When a film of Pd2B(101) on CaTiO3(010) is calculated with r2SCAN+rVV10 (remark: this method failed a lab check: work of separation), the work of interfacial separation is 1.32 J m⁻².
When monoclinic Tl4VF7 (space group C2/m) is calculated with r2SCAN+U, the electric field gradient (EFG) V_zz at vanadium nuclei is -7.69 ×10²¹ V/m², the η_Q(V) is 0.37, the magnitude of the V quadrupole coupling constant is 9.67 MHz and the highest ν_NQR(V) is 2.04 MHz.
When orthorhombic SrZrO3 (space group Imma) is calculated with r²SCAN, the C44 is 81.2 GPa, the C55 is 67.0 GPa and the C66 is 77.0 GPa.
When n = 2 Ruddlesden–Popper Sr3Ti2O7 is calculated with HSE06+D3, the cell parameter a is 3.856 angstrom and the c-axis length is 20.083 angstrom. Measurements on Sr3Ti2O7 (I4/mmm) find a = 3.9, c = 20.38 Å (Sr3Ti2O7 type).
We ran r2SCAN with HSE06 band edges on I on O's site in Ra2B5O9I (space group Pnn2) (site 4c at 0.06 0.28 0.42) and found that its charge-state transition level (+/0) referenced to the VBM is 3.96 eV, its charge-state transition level (+/0) under the CBM is 1.39 eV, its charge-state transition level (0/-) referenced to the VBM is 4.61 eV and its charge-state transition level (0/-) under the CBM is 0.74 eV.
When orthorhombic BaGa2O3S (space group Imm2) (for T = 300 K) is calculated with r²SCAN, the frequency below which phonons contribute 50% of κ_L in 100 nm grains is 51 1/cm and the frequency below which phonons contribute 90% of κ_L in 100 nm grains is 258 1/cm.
When orthorhombic Y2CuSn4 (space group Amm2) is calculated with r²SCAN, the density of states at the Fermi energy is 0.29 per eV per atom.
When Ni4Zn3Al (space group I4/mmm) (on the lattice of Pt4Zn3Al) is calculated with PBEsol, the lowest optical phonon frequency at Γ (imaginary shown as negative) is 101.7 1/cm.
When monoclinic Pt2S2SeTe (space group P21/m) is calculated with AM05 (remark: doubtful: it includes the strain energy of another functional's geometry), the formation enthalpy is -0.34 eV per atom.
We ran r²SCAN on Sr2Ir3PtSi4 (space group P-4m2) and found that its iridium 5d occupation number per atom is 8.2, its E_F-referenced center of mass of the occupied Ir 5d partial DOS is -3.32 eV, its platinum 5d occupation number per atom is 9.0, its E_F-referenced center of mass of the occupied Pt 5d partial DOS is -4.59 eV, its silicon 3p occupation number per atom is 2.9 and its E_F-referenced center of mass of the occupied Si 3p partial DOS is -4.11 eV.
We ran r²SCAN on tetragonal Y4Ag (space group I4/mmm) and found that its C11 is 84.8 GPa, its C12 is 20.2 GPa, its C13 is 35.6 GPa, its C33 is 63.5 GPa, its C44 is 36.2 GPa and its C66 is 20.2 GPa.
When a substitutionally disordered alloy of Gd0.5La1.5Sn2O7 (space group Fd-3m) is calculated with HSE06, the calculated E_g is 4.44 eV.